Computed values

Q: What does G0W0 from r2SCAN (with r2SCAN's spin-orbit coupling added) give for Cd3Te2S (Cc)?
A: The calculated lowest direct energy gap at the G0W0 level including spin–orbit interaction is 1.52 eV and the calculated E_g,dir − E_g (G0W0+SOC) is 0.00 eV.